γ-TaON by DFT (r2SCAN) → convex hull distance ΔE_hull 42 meV per atom, E_coh per atom 7.33 eV atom⁻¹, density 8.68 g cm⁻³, DFT+SOC formation energy -2.131 eV atom⁻¹
Cd2 Mg1 S5 Zn2 (No. 44) by DFT (LDA) → computed bandgap energy 1.44 eV
SrNiF6 (R-3m), Li on Sr's site by r2SCAN with HSE06 band edges → unpaired-electron count n_unp at a net charge of 0 1, unpaired-electron count n_unp at a net charge of -1 0.00
F6 Nd1 Pm1 (No. 150) by DFT (r2SCAN) → G 54 GPa, modulus of elasticity in tension 141 GPa
MgCr2HfS6 (R3) by DFT (r2SCAN) → convex hull distance ΔE_hull 91 meV per atom, E_coh per atom 4.60 eV atom⁻¹, density 4.39 g cm⁻³, DFT+SOC formation energy -1.323 eV atom⁻¹
Al1 Ba2 Sn4 Zn3 (No. 115) by DFT (r2SCAN) → real relative permittivity (n² − k²) at 633 nm 4.6, imaginary part of the dielectric function at 633 nm 26
Ge1 Rh6 V5 (No. 71) by DFT (r2SCAN) → V_zz at the Ge nucleus -1.74 ×10²¹ V/m², asymmetry parameter of the electric field gradient at Ge 0.80, Ge quadrupolar coupling constant C_Q (absolute value) 8.23 MHz, maximum germanium nuclear quadrupole resonance (NQR) frequency 1.30 MHz
BaZnOS (P3m1) by DFT (r2SCAN) → convex hull distance ΔE_hull 92 meV per atom, E_coh per atom 4.29 eV atom⁻¹, density 4.86 g cm⁻³
alpha-Al₂O₃, substitutional Zr on the Al site by r2SCAN with HSE06 band edges → ZPL position for hole capture by a center of charge 0 6.27 eV, structural relaxation energy after a defect of charge 0 captures a hole 1.17 eV, mean phonon energy E_ph for capture of a hole by the 0 charge state 92 meV, lower-bound estimate of the Huang–Rhys parameter S for hole trapping in charge state 0 12.7, classical barrier for nonradiative hole capture in charge state 0 5.53 eV, PL peak position for radiative hole capture by the 0 charge state 5.10 eV
IrSb3 (Im-3), 193Ir Mössbauer spectrum by DFT (r2SCAN) → isomer shift (IS) at the Ir site relative to Ir metal -0.48 mm/s
Ag1 P1 S4 (No. 2) by r2SCAN+rVV10 → density of states effective mass for electrons 1.3 mₑ, CB effective density of states at 300 K 3.6e+19 per cm³, energy offset of the second conduction band from the first 0.31 eV, effective hole mass 1.7 mₑ, hole DOS mass m_dh 1.7 mₑ, N_v at 300 K 5.5e+19 per cm³
Cd3 Mg2 Se3 Te3 Zn1 (No. 8) by PET-MAD-S 1.6 (machine-learned potential) → lowest zone-centre optic mode frequency (negative when imaginary) 42.61 cm-1
Cr1 O4 Zr1 (No. 13) by r2SCAN+U → hole effective mass m_h* at 21° from [100] 1.3 mₑ, effective hole mass 19° away from the [101] direction 4.8 mₑ
BiTiO3 (R-3c) by PBEsol+DMFT → largest lasting magnetic moment of any d shell in the paramagnetic regime 0.319 μB, largest equal-time local magnetic moment of any d shell 1.280 μB, quasiparticle mass enhancement 1.675
tetragonal AlInAs₂(100) [zincblende (110)]/monoclinic MnPS₃(001) heterojunction by r2SCAN+rVV10 with HSE06 band edges → E_v(film) - E_v(substrate) 1.43 eV, E_c(film) - E_c(substrate) -0.16 eV
TlAgUS3 (Cmcm) by r2SCAN+rVV10 → V_zz at the Tl nucleus -4.90 ×10²¹ V/m², asymmetry parameter of the electric field gradient at Tl 0.45, V_zz at the Ag nucleus -7.34 ×10²¹ V/m², asymmetry parameter of the electric field gradient at Ag 0.01
melt-quenched amorphous As₄₆Se₅₄ (at.%) by r2SCAN+rVV10 (remark: a learned potential made the glass) → electronic contribution to the dielectric constant 8.80, static permittivity ε_s 12.4
Al1 O6 Y3 (No. 36), (110)-oriented surface by RPBE → RPBE adsorption energy of F 0.44 eV
C₁₀H₁₄ (No. 14) by r2SCAN+rVV10 → pressure coefficient of the band gap dE_g/dP -238 meV/GPa, computed band gap volume deformation potential 2.02 eV, computed rate of change of the minimum vertical gap with the natural logarithm of volume 2.02 eV, hydrostatic bulk modulus 8.5 GPa
Cu1 In1 Pd1 Pt1 (No. 216) by DFT (r2SCAN) → absorption cross section per unit volume of a small sphere in water from 400 to 700 nm 27 μm²/μm³, absorption cross section per unit volume of a small sphere in water from 700 to 1350 nm 5.4 μm²/μm³
Hf1 Mg14 Y1 (No. 38) by DFT (r2SCAN) → ρ × λ (worst axis) 34.5 ×10⁻¹⁶ Ω m²
Ga2 Pd1 Pt3 Y2 (No. 156) by TPSS (remark: doubtful: it includes the strain energy of another functional's geometry) → E_form -1.00 eV atom⁻¹
B1 Ca2 H1 N2 (No. 62) by DFT (r2SCAN) → E_form -1.21 eV atom⁻¹
Fe1 P1 Ta1 (No. 62), n-type carriers by r2SCAN with spin–orbit coupling (remark: The undoped crystal's own electrons and holes change the coefficient by 10 μV/K or more up to 10²¹ per cm³ at 300 K, up to 10²¹ at 600 K and up to 10²¹ at 900 K, and the second set's often at heavier doping and lower temperature too. Those values hang on the overlap, and on giving electrons and holes the same relaxation time. r2SCAN can close a real gap. HSE06 gives these bands no gap) → Seebeck coefficient (1e+18 cm⁻³ doping, 900 K) -3 uV/K, Seebeck coefficient (1e+19 cm⁻³ doping, 900 K) -4 uV/K, Seebeck coefficient (1e+20 cm⁻³ doping, 900 K) -4 uV/K, Seebeck coefficient (1e+21 cm⁻³ doping, 900 K) -6 uV/K